DFT results

WRe₃Se₂Te₆ (space group P3m1, No. 156) / rev-vdW-DF2 (remark: another spin order may be lower) / net magnetic moment: 0.61 μB per formula unit
Ta₃RhH (space group P4₂/mmc, No. 131) / r2SCAN+rVV10 / magnetic moment: 0.00 μB per formula unit
MnRhZn₂ (space group Fm-3m, No. 225) / r2SCAN / magnetic moment per formula unit: 0.00 μB
H₃SCl (space group R3m, No. 160) / r2SCAN+D4 / net magnetic moment: 0.00 μB/formula unit
BiMg₃V₁₆O₃₆ (space group P1, No. 1) / r2SCAN+U (remark: the magnetic order is undecided) / net magnetic moment: 13.00 μB/formula unit
V₅Mn₂Zn₃ (space group P4/mmm, No. 123) / r2SCAN (remark: the magnetic order is undecided) / net magnetic moment per f.u.: 0.27 μ_B
GeSi₄O₂S₄ (space group I-4m2, No. 119) / r2SCAN / magnetic moment: 0.00 μB/formula unit
LiMnBr3 (space group P21/m) / r2SCAN+U+rVV10 / net magnetic moment per f.u.: 0.00 μ_B
Fe₂Co₃Al (space group Cmmm, No. 65) / r2SCAN / magnetic moment: 10.00 μB/formula unit
Ge₂VS₇ (space group C2/m, No. 12) / r2SCAN+rVV10 / magnetic moment: 0.00 μB per formula unit
PdNi₅ (space group Cmmm, No. 65) / LDA / magnetic moment: 3.40 μB per formula unit
Ta₃Ga₂ (space group P4/mbm, No. 127) / r2SCAN+rVV10 / magnetic moment per formula unit: 0.00 μB
Pt₇Sb₃ (space group I4/mmm, No. 139) / r2SCAN / magnetic moment: 0.00 μB/formula unit
Pr3GaC (space group Pm-3m) / r2SCAN (remark: another spin order may be lower) / magnetic moment per formula unit: 6.38 μB
Y₇Pt₃ (space group P6₃mc, No. 186) / PBEsol (remark: the magnetic order is undecided) / magnetic moment per formula unit: 1.39 μB
Fe₅Si₇ (space group I4mm, No. 107) / PBEsol (remark: another spin order may be lower) / magnetic moment per formula unit: 1.85 μB
AgPH₂S (space group P-4, No. 81) / r2SCANh / magnetic moment per formula unit: 0.00 μB
LaCo₂Sn₂B (space group P4/mmm, No. 123) / r2SCAN (remark: another spin order may be lower) / net magnetic moment: 2.30 μB per formula unit
GdRu₆SnB₂ (space group P4/mmm, No. 123) / PBE / magnetic moment: 6.56 μB per formula unit
CoCu₂Al₂ (space group I4/mmm, No. 139) / LDA (remark: other calculations of this phase find no net moment) / total magnetic moment: 1.41 μB/formula unit
La₉Ni₅O₁₉ (space group Imma, No. 74) / r2SCAN / magnetic moment per formula unit: 0.00 μB
CoVTe₄ (space group Pmn2₁, No. 31) / r2SCAN+rVV10 / total magnetic moment: 0.97 μB per formula unit
MnNi₂Al₃ (space group P4/mmm, No. 123) / r2SCAN (remark: the magnetic order is undecided) / net magnetisation: 2.9 μB per formula unit
YHfO₃F (space group P2₁/c, No. 14) / r2SCANh / net moment per formula unit: 0.00 μB
copper(II) chloride (space group P-3m1, No. 164) / PBE+D3(BJ) (remark: another spin order may be lower) / magnetic moment: 1.00 μB/formula unit
zirconium diphosphide (space group I4/mcm, No. 140) / r2SCAN / total magnetic moment: 0.00 μB/formula unit
L12 NbCo₃ (space group Pm-3m, No. 221) / r2SCAN / magnetic moment: 1.79 μB/formula unit
As₃TeSe₂ (space group P-3m1, No. 164) / r2SCAN+D4 / magnetic moment per formula unit: 0.00 μB
LiMo₂O₄ (space group P4₁22, No. 91) / r2SCAN+U / total spin moment: 0.00 μB/formula unit
cesium chromium tribromide (space group C2/c, No. 15) / r2SCAN+U+rVV10 / magnetic moment: 0.00 μB/formula unit
Ba2La3Sn4 (space group P21/c) / r2SCAN / magnetic moment: 0.93 μB per formula unit
CaNi (space group R-3m, No. 166) / r2SCAN (remark: the magnetic order is undecided) / net moment per formula unit: 0.1 μB